r2SCAN meta-GGA gives Sc3SeS2 in C2/m, monoclinic a volume of the conventional unit cell (12 atoms) of 223.8 Å³. r2SCAN meta-GGA gives Al3C in R-3m, rhombohedral a unit cell volume (hexagonal axes) of 159.6 Å³ and a number of formula units Z of 3. HSE06+D3 gives thiourea in Pmc21, orthorhombic a unit cell volume of 348.7 Å³, a number of atoms in the cell of 32 and a volume per atom of 10.90 Å³. r²SCAN+D3(BJ) gives WMoS4 in Amm2 a cell volume V of 218.4 Å³, a number of formula units Z of 2 and a volume per atom of 18.20 Å³. DFT (PBEsol) gives GaScAl2O6 in I-42m, tetragonal a cell volume (20 atoms) of 185.8 Å³ and a volume per atom of 9.292 Å³. optB88-vdW predicts that YbFe2O4 in R-3m, rhombohedral has a unit cell volume (hexagonal axes) of 258.9 Å³ and a number of atoms in the cell of 21. r2SCAN meta-GGA predicts that ZrAuIn in F-43m has a unit-cell volume (12 atoms) of 270.5 Å³ and a volume per atom of 22.54 Å³. MACE-MPA-0 (machine-learned potential) gives CrFe2Al in Fm-3m, cubic a unit cell volume of 188.5 Å³ and a number of formula units Z of 4.